{"compound": "La2Rh4FeP3", "space_group": "No. 115", "method": "AM05", "remark": "doubtful: it includes the strain energy of another functional's geometry", "formation energy per atom [eV/atom]": -0.99}
{"compound": "ZnInGaO4 (indium gallium zinc oxide)", "space_group": "No. 63", "system": "(010)-oriented surface, outermost layer half a plane of In2O4, subsurface ZnGa", "method": "r²SCAN", "outward displacement of the outermost In atoms relative to the slab centre [Å]": -0.89}
{"compound": "FeTa2S6", "space_group": "No. 8", "method": "r2SCAN+rVV10 and r2SCAN", "remark": "signs depend on the cell's orientation", "piezoelectric constant d11 [pC/N]": 4.7, "piezoelectric constant d12 [pC/N]": -4.7, "piezoelectric constant d13 [pC/N]": 0.6, "piezoelectric constant d15 [pC/N]": 1.4, "piezoelectric constant d24 [pC/N]": 0.8, "piezoelectric constant d26 [pC/N]": -9.7}
{"compound": "BiSbAs", "space_group": "No. 8", "method": "HSE", "theoretical SOC-corrected band gap [eV]": 0.00}
{"compound": "YAlSe3", "space_group": "Pm", "method": "r2SCAN+rVV10 and r2SCAN", "frequency of the strongest IR mode [cm-1]": 170, "intensity of the strongest IR band [km/mol]": 352, "sum of infrared (IR) band intensities [km/mol]": 1535, "largest ω_LO among the polar modes [cm-1]": 426}
{"compound": "(10-10)-oriented SrAlSiH surface", "space_group": "No. 156", "system": "outermost layer Sr, subsurface Si, from the bulk band edges", "method": "HSE", "surface electron affinity χ [eV]": 1.30}
{"compound": "SrGa12O19 (strontium hexagallate)", "space_group": "No. 186", "method": "r²SCAN", "distance to the convex hull [meV per atom]": 0.0, "cohesive energy E_c [eV/atom]": 4.98, "theoretical density [g/cc]": 6.14}
{"compound": "orthorhombic Sb2S3(101) with a cubic ScSe(100) overlayer, coincidence cell 2", "method": "r2SCAN+rVV10", "remark": "this method failed a lab check: work of separation", "separation work [J m⁻²]": 1.16}
{"compound": "Rb2UIBr5", "space_group": "No. 8", "method": "r2SCAN+U", "conduction-band effective mass along b [m_e]": 6.5, "electron m* at 15° relative to [10−1] [m_e]": 10, "electron m* at 21° relative to [101] [m_e]": 17}
{"compound": "Zr2Rh3In2", "space_group": "No. 166", "method": "r²SCAN", "L* (CIELAB colour)": 75, "colour parameter a*": 0.00, "colour coordinate b*": 7, "CIELAB chroma C*": 7}
{"compound": "EuFeTeO6", "space_group": "No. 163", "method": "r2SCAN+U shifted to the HSE06 gap", "theoretical absorption edge offset above E_g [eV]": 0.03, "direct optical absorption onset E_onset at 10 μm⁻¹ [eV]": 2.56, "linear absorption coefficient (direct transitions, 589 nm) [per μm]": 0.00, "theoretical maximum power conversion efficiency of a 0.5 μm thick solar cell from direct absorption [%]": 12.5}
{"compound": "Mg2Ni3Al", "space_group": "No. 194", "method": "r²SCAN", "Ni 3d contribution to N(E_F) in states per eV per Ni atom": 0.47, "Al 3p contribution to N(E_F) in states per eV per Al atom": 0.34}
{"compound": "MgO (magnesium oxide)", "system": "electrons", "method": "r2SCAN+SOC", "Seebeck coefficient at 900 K and a carrier concentration of 1e+18 cm⁻³ [μV/K]": -508, "Seebeck coefficient at 900 K and a carrier concentration of 1e+19 cm⁻³ [μV/K]": -313, "Seebeck coefficient at 900 K and a carrier concentration of 1e+20 cm⁻³ [μV/K]": -136}
{"compound": "(001)-oriented BiGaSe3 surface", "space_group": "No. 11", "system": "20.0 Å film", "method": "HSE", "surface ionisation energy [eV]": 4.78}
{"compound": "CuPt-ordered GaAs0.5P0.5", "space_group": "No. 160", "method": "Boltzmann equation in r2SCAN", "coherence fraction κ_C/(κ_P + κ_C) at 300 K from r2SCAN BTE calculations [%]": 0.23, "max-to-min anisotropy ratio of the phonon thermal conductivity at 300 K from r²SCAN BTE calculations": 1.10, "κ_lat along the lowest-conductivity axis (T = 300 K, BTE, r²SCAN) [W/(m·K)]": 39.32, "r2SCAN BTE mode-averaged phonon linewidth normalized by frequency at 300 K [%]": 0.56, "κ_l,avg at T = 300 K (r²SCAN) [W/(m·K)]": 42.1, "expt.": "GaAs0.5P0.5 (alloy, F-43m): thermal conductivity 0.14 W/(cm K) (polycrystal, 273 K, Te-, Se- or Si-doped, n = 2-4e18 cm-3)"}
{"compound": "CoTi2WN5", "space_group": "P3m1", "method": "r²SCAN", "theoretical density [g/cc]": 7.18, "cohesive energy E_c [eV/atom]": 5.89, "electronic DOS g(E_F) [per eV per atom]": 0.49}
{"compound": "(100)-oriented MnCo3 surface", "space_group": "No. 139", "system": "5.2 Å film", "method": "HSE", "magnetic moment [μ_B/atom]": 2.43}
{"compound": "RbCd2GaO4", "space_group": "I-42m", "method": "r²SCAN", "formation energy per atom [eV/atom]": -1.55}
{"compound": "Sc0.5Mn0.5S", "space_group": "Fm-3m", "system": "random alloy", "method": "r²SCAN", "mixing energy per atom (ΔE_mix) [meV per atom]": 24.0, "mixing enthalpy interaction parameter [eV per shared site]": 0.192, "theoretical density [g/cc]": 3.90, "departure of the cell volume from Vegard's law (positive if larger) [%]": 0.1}
{"compound": "ordered In0.25Ga0.75P0.5As0.5", "space_group": "No. 156", "method": "GGA-PBEsol", "lowest Γ-point phonon frequency excluding acoustic modes (imaginary reported as negative) [cm-1]": 39.11, "orientation-averaged phonon thermal conductivity at 300 K [W/(m·K)]": 14.51, "basal-plane (⊥ c) lattice thermal conductivity at T = 300 K [W/(m·K)]": 16.70, "average κ_L at 300 K (isotopically pure) [W/(m·K)]": 14.72}
{"compound": "Hf3Pd4Sb4", "space_group": "No. 121", "method": "r²SCAN", "remark": "signs depend on the cell's orientation", "piezoelectric stress coefficient e14 [C/m²]": 0.13, "piezoelectric stress coefficient e36 [C/m²]": 0.15}
{"compound": "amorphous Si74Y18Al8 oxynitride with 8% N", "method": "a learned potential", "mass per unit volume [g/cc]": 2.848, "number density of atoms [atoms/nm³]": 71.171, "mean cationic coordination number": 4.417}
{"compound": "MgSc2Fe", "space_group": "No. 123", "system": "+2% biaxial strain in the (001) plane, other dimensions held", "method": "AM05", "DOS near E_F (about ±0.2 eV) [states/eV per atom]": 0.501, "E(ε) − E(0) [meV per atom]": 8.683, "average in-plane stress (tensile positive) [GPa]": 3.604}
{"compound": "Ag4HF3", "space_group": "No. 221", "method": "PET-MAD-S 1.6+D3(BJ) (machine-learned potential)", "elastic stiffness c11 [GPa]": 106.4, "elastic stiffness c12 [GPa]": 64.08, "elastic stiffness c44 [GPa]": -7.96}